DFT results

Task: estimate the r²SCAN result for ScTaO4 (space group P21/c).
Answer: energy above hull 27 meV/atom, cohesive energy 7.35 eV/atom, density 6.76 g/cm³ and formation energy with spin-orbit coupling -3.452 eV/atom

Q: What does r²SCAN give for BaFe₂AsN₂ (space group P2₁/m)?
A: The field gradient Vzz (As) is -8.73 ×10²¹ V/m², the field gradient's asymmetry (As) is 0.19, the quadrupole coupling size (As) is 65.7 MHz and the highest NQR line (As) is 33.0 MHz.

Task: estimate the r2SCAN shifted to the HSE06 gap result for AgVTeO₆ (space group P-31c).
Answer: calculated onset above band gap 0.28 eV, onset of direct absorption at 10 per μm 2.06 eV, direct absorption at 589 nm 14 per μm and efficiency of an ideal solar cell 0.5 μm thick by direct absorption 24.2 %

Q: What does HSEsol give for MgO (space group R3m)?
A: The calculated smallest direct gap is 5.224 eV.
As measured, MgO (Fm-3m) has a band gap of 7.7 eV (direct, optical).

Task: estimate the HSE result for AuAsI (space group Cmcm).
Answer: calculated band gap 0.00 eV

Q: What does GGA-PBEsol give for niobium(V) oxide (space group Pmmn) (remark: doubtful: it includes the strain energy of another functional's geometry)?
A: The formation energy is -2.69 eV/atom.
In experiments on Nb2O5 (phase not stated), the formation enthalpy is -1903.3 kJ/mol.

Task: estimate the r²SCAN result for Y₂SnN (space group R-3m).
Answer: quadrupole coupling size (N) 0.050 MHz and highest NQR line (N) 0.038 MHz

Task: estimate the r²SCAN result for NiRuIr (space group Ama2).
Answer: mean Bader basin volume (Ni) 9.9 Å³, mean Bader basin volume (Ru) 13.2 Å³ and mean Bader basin volume (Ir) 15.3 Å³

Task: estimate the r²SCAN result for V2NiPt5 (space group Pbam).
Answer: formation energy -0.48 eV/atom

Q: What does HSE give for Zr₂CuAuGa₂ (space group P3m1)?
A: The calculated band gap is 0.00 eV.

Q: What does r²SCAN give for BiCu2F8 (space group I422)?
A: The log moment slope with log volume is -0.43 and the hydrostatic bulk modulus is 37.5 GPa.

Task: estimate the rVV10 result for a sheet of PtSSe (space group R-3m) (4 layers).
Answer: surface electron affinity 5.46 eV

Q: What does r²SCAN give for ZrMoMn₄ (space group F-43m)?
A: The unscreened plasma energy of free electrons is 1.68 eV, the lowest plasmon is 16.81 eV, the sunlight absorbed by an opaque piece is 42 %, the daylight through a 10 nm film is 17 % and the mean interband ε2 from 800 to 2500 nm is 43.

Q: What does r²SCAN give for ScRuIrSi₂ (space group I-4m2)?
A: The mean Bader basin volume (Sc) is 11.3 Å³, the mean Bader basin volume (Ru) is 19.3 Å³, the mean Bader basin volume (Ir) is 23.1 Å³ and the mean Bader basin volume (Si) is 12.2 Å³.

Task: estimate the r²SCAN result for NbCoZn (space group P-62m).
Answer: interband ε2 (3 eV) 24 and interband ε2 (5 eV) 7.5

Task: estimate the DD-RSH-CAM result for Li on Mg's site in MgGeO3 (space group Pbca) (site 8c at 0.16 0.12 0.51) (remark: further charges may be stable).
Answer: transition level above valence band (0/-1) 2.93 eV and transition level below conduction band (0/-1) 4.22 eV

Task: estimate the r2SCAN+SOC result for Nb4C3N (space group Fmm2).
Answer: density of states within about 0.4 eV of the Fermi level 0.631 states/eV per atom and energy of mixing from NbN and NbC in the P-6m2 structure -15.76 meV/atom

Task: estimate the r2SCAN shifted to the HSE06 gap result for LiAlSi₄O₁₀ (space group P2/c).
Answer: onset of direct absorption at 1 per μm 8.71 eV, calculated onset above band gap 1.46 eV, onset of direct absorption at 10 per μm 9.15 eV, direct absorption at 589 nm 0.00 per μm and efficiency of an ideal solar cell 0.5 μm thick by direct absorption 0.0 %

Q: What does vdW-DF-cx give for LaPdSi (space group P-6m2) (uniaxial [1-100] strain of +2.4%) (remark: doubtful: it relaxed to a cell whose proportions differ from the given one's by over 8%)?
A: The volume is 21.8 Å³/atom.

Q: What does r²SCAN give for Pd₂Zn₃ (space group R-3m)?
A: The calculated band gap is 0.00 eV.

Task: estimate the r2SCAN+D4 result for Na5PO4Te (space group P4/nmm) (on the lattice of Ag5PO4Te).
Answer: calculated band gap 3.89 eV

Task: estimate the GGA-PBEsol result for NaLuBi₂O₆ (space group R3).
Answer: elastic Debye temperature 320.6 K

Task: estimate the r²SCAN result for C15 LuRh2 (space group Fd-3m).
Answer: resistivity rise at 300 K 0.35 % per K, resistivity at 77 K 4.7 μΩ cm, resistivity of 8nm wire along best of three axes at 300 K 45 μΩ cm, current weighted mean free path at 300 K 5.9 nm, Drude lifetime at 300 K 12 fs and electronic thermal conductivity by Wiedemann Franz at 300 K 28 W/(m K)

Q: What does HSE give for a (101)-oriented chalcopyrite InGaP₂ surface (top layer half a layer of P, then In, from the bulk band edges)?
A: The surface electron affinity is 3.29 eV.